DFT results

Sr2(NO3)(OH)3 (P-62m)
functional: r2SCAN meta-GGA
remark: signs depend on the cell's orientation
Pockels tensor component r11: 0.08 pm/V

BaAg2SnS4 (I222)
functional: r2SCAN meta-GGA
remark: signs depend on the cell's orientation
Pockels tensor component r41: 5.21 pm/V
Pockels tensor component r52: 4.34 pm/V
Pockels tensor component r63: 2.60 pm/V

Ba3Ga3TaSi2O14 (P321)
functional: r2SCAN meta-GGA
remark: signs depend on the cell's orientation
Pockels tensor component r11: 1.00 pm/V
Pockels tensor component r41: 0.35 pm/V

Zn3BeTe4 (I-42m)
functional: r2SCAN and r2SCAN+rVV10
remark: signs depend on the cell's orientation
Pockels tensor component r63: 2.56 pm/V
Pockels tensor component r41: 2.55 pm/V

SnGeSe2 (Pmc21)
functional: r2SCAN and r2SCAN+rVV10
remark: signs depend on the cell's orientation
Pockels tensor component r33: -8.54 pm/V
Pockels tensor component r42: -1.56 pm/V
Pockels tensor component r23: -1.54 pm/V
Pockels tensor component r13: -0.94 pm/V
Pockels tensor component r51: -0.80 pm/V

Zn2SnS4 (I-42m)
functional: r2SCAN meta-GGA
remark: signs depend on the cell's orientation
Pockels tensor component r63: 3.69 pm/V
Pockels tensor component r41: 3.33 pm/V

Ti2FePtSb2 (I-42d)
functional: r2SCAN meta-GGA
remark: signs depend on the cell's orientation
Pockels tensor component r63: 1.72 pm/V
Pockels tensor component r41: 1.12 pm/V

CsTlBr4 (P212121)
functional: r2SCAN and r2SCAN+rVV10
remark: signs depend on the cell's orientation
Pockels tensor component r52: 5.07 pm/V
Pockels tensor component r63: 2.97 pm/V
Pockels tensor component r41: 2.65 pm/V

luzonite Ga3AlAs4 (P-43m)
functional: r2SCAN meta-GGA
remark: signs depend on the cell's orientation
Pockels tensor component r41: -1.95 pm/V

ZnO (P63mc)
functional: r2SCAN meta-GGA
remark: signs depend on the cell's orientation
Pockels tensor component r33: 4.28 pm/V
Pockels tensor component r13: -2.13 pm/V
Pockels tensor component r51: -2.04 pm/V

NbOI3 (C2)
functional: r2SCAN and r2SCAN+rVV10
remark: signs depend on the cell's orientation
Pockels tensor component r63: -0.39 pm/V
Pockels tensor component r41: -0.14 pm/V

Sr2SeO5 (I4mm)
functional: r2SCAN meta-GGA
remark: signs depend on the cell's orientation
Pockels tensor component r33: -1.97 pm/V
Pockels tensor component r51: 1.63 pm/V
Pockels tensor component r13: -0.34 pm/V

InGaN2 (Pmc21)
functional: r2SCAN meta-GGA
remark: signs depend on the cell's orientation
Pockels tensor component r13: 2.07 pm/V
Pockels tensor component r51: 1.51 pm/V
Pockels tensor component r33: -1.27 pm/V
Pockels tensor component r23: 0.83 pm/V
Pockels tensor component r42: 0.60 pm/V

TeSe (P1)
functional: r2SCAN and r2SCAN+rVV10
remark: signs depend on the cell's orientation
Pockels tensor component r11: -17.4 pm/V
Pockels tensor component r62: 8.28 pm/V
Pockels tensor component r21: 6.57 pm/V
Pockels tensor component r22: 4.63 pm/V
Pockels tensor component r63: -3.69 pm/V
Pockels tensor component r23: -2.36 pm/V

MgSnAsP (Cc)
functional: r2SCAN and r2SCAN+rVV10
remark: signs depend on the cell's orientation
Pockels tensor component r11: -0.43 pm/V
Pockels tensor component r31: 0.41 pm/V
Pockels tensor component r62: 0.37 pm/V
Pockels tensor component r33: -0.09 pm/V

BaMgO2 (P3121)
functional: r2SCAN meta-GGA
remark: signs depend on the cell's orientation
Pockels tensor component r11: -3.64 pm/V
Pockels tensor component r41: -0.09 pm/V

cinnabar-type HgO
functional: r2SCAN and r2SCAN+rVV10
remark: signs depend on the cell's orientation
Pockels tensor component r11: 3.23 pm/V
Pockels tensor component r41: -0.89 pm/V

MgP2 (P43212)
functional: r2SCAN meta-GGA
remark: signs depend on the cell's orientation
Pockels tensor component r41: 0.06 pm/V

Ba2YGaS5 (Cmc21)
functional: r2SCAN and r2SCAN+rVV10
remark: signs depend on the cell's orientation
Pockels tensor component r23: -1.84 pm/V
Pockels tensor component r42: -1.50 pm/V
Pockels tensor component r33: -1.44 pm/V
Pockels tensor component r13: 0.84 pm/V
Pockels tensor component r51: 0.58 pm/V

BiRhSe (P213)
functional: r2SCAN meta-GGA
remark: signs depend on the cell's orientation
Pockels tensor component r41: 1.48 pm/V

Cd4SeS3 (Pmn21)
functional: r2SCAN and r2SCAN+rVV10
remark: signs depend on the cell's orientation
Pockels tensor component r33: 3.19 pm/V
Pockels tensor component r23: -1.65 pm/V
Pockels tensor component r13: -1.64 pm/V
Pockels tensor component r51: -1.57 pm/V
Pockels tensor component r42: -1.56 pm/V

BaMg3GeN4 (Cm)
functional: r2SCAN meta-GGA
remark: signs depend on the cell's orientation
Pockels tensor component r31: -2.92 pm/V
Pockels tensor component r62: 2.89 pm/V
Pockels tensor component r53: -2.20 pm/V
Pockels tensor component r51: 1.73 pm/V
Pockels tensor component r21: 1.50 pm/V
Pockels tensor component r13: 1.10 pm/V

Ga7BN8 (Cm)
functional: r2SCAN meta-GGA
remark: signs depend on the cell's orientation
Pockels tensor component r11: -0.74 pm/V
Pockels tensor component r42: -0.49 pm/V
Pockels tensor component r21: 0.47 pm/V
Pockels tensor component r62: 0.38 pm/V
Pockels tensor component r23: -0.36 pm/V
Pockels tensor component r31: 0.33 pm/V

Na2PdS2 (Cmc21)
functional: r2SCAN meta-GGA
remark: signs depend on the cell's orientation
Pockels tensor component r51: -3.44 pm/V
Pockels tensor component r33: 1.72 pm/V
Pockels tensor component r13: -1.48 pm/V
Pockels tensor component r23: -0.90 pm/V
Pockels tensor component r42: 0.18 pm/V

AgTaWO6 (R3)
functional: r2SCAN meta-GGA
remark: signs depend on the cell's orientation
Pockels tensor component r33: 39.3 pm/V
Pockels tensor component r51: 34.9 pm/V
Pockels tensor component r13: 20.4 pm/V
Pockels tensor component r22: 19.8 pm/V
Pockels tensor component r11: 12.6 pm/V
Pockels tensor component r41: 6.14 pm/V

La2MoO6 (I-42m)
functional: r2SCAN meta-GGA
remark: signs depend on the cell's orientation
Pockels tensor component r41: 2.25 pm/V
Pockels tensor component r63: 2.16 pm/V

Sr2MgBi2 (Cmc21)
functional: r2SCAN and r2SCAN+rVV10
remark: signs depend on the cell's orientation
Pockels tensor component r23: 2.03 pm/V
Pockels tensor component r42: 1.17 pm/V
Pockels tensor component r33: 0.66 pm/V
Pockels tensor component r13: 0.60 pm/V
Pockels tensor component r51: -0.25 pm/V

Mg2TeS (R3m)
functional: r2SCAN and r2SCAN+rVV10
remark: signs depend on the cell's orientation
Pockels tensor component r13: 0.75 pm/V
Pockels tensor component r33: 0.48 pm/V
Pockels tensor component r51: 0.34 pm/V
Pockels tensor component r22: 0.13 pm/V

CuAlS2 (P-4m2)
functional: r2SCAN meta-GGA
remark: signs depend on the cell's orientation
Pockels tensor component r13: -0.79 pm/V
Pockels tensor component r51: -0.24 pm/V

Cu2InAlSeS3 (P1)
functional: r2SCAN meta-GGA
remark: signs depend on the cell's orientation
Pockels tensor component r23: 1.59 pm/V
Pockels tensor component r42: 1.51 pm/V
Pockels tensor component r41: -1.27 pm/V
Pockels tensor component r52: -1.25 pm/V
Pockels tensor component r63: -1.22 pm/V
Pockels tensor component r22: 0.93 pm/V